When the calcium platinum arsenide CaPt$_{5}$As (P4/mmm, no. 123) is calculated with DFT-r2SCAN, the formation energy per atom is -0.55 eV per atom.
When Hf2Ni2Sn (P4/mbm) is calculated with DFT-r2SCAN, the absorption cross section per particle volume (C$_{abs}$/V) for a small sphere immersed in water, 400 to 700 nm is 13 μm²/μm³ and the absorption cross section per particle volume (C$_{abs}$/V) for a small sphere immersed in water, 700 to 1350 nm is 3.9 μm²/μm³.
When the (010) surface plane of arsenopyrite-type FeAsSe (5.8 Å slab) is calculated with r2SCAN+rVV10, the conduction band minimum below the vacuum level is 4.69 eV.
We ran r2SCAN with HSE06 band edges on a C-on-O substitution in cubic Y$_{2}$O$_{3}$ (Ia$\bar{3}$, no. 206) (remark: further charges may be stable) and found that its (+3/+4) charge transition level above the VBM is 2.42 eV, its (+3/+4) charge transition level below the CBM is 3.23 eV, its (+2/+3) charge transition level above the VBM is 2.42 eV, its (+2/+3) charge transition level below the CBM is 3.23 eV, its (0/+2) charge transition level above the VBM is 2.97 eV and its (0/+2) charge transition level below the CBM is 2.68 eV.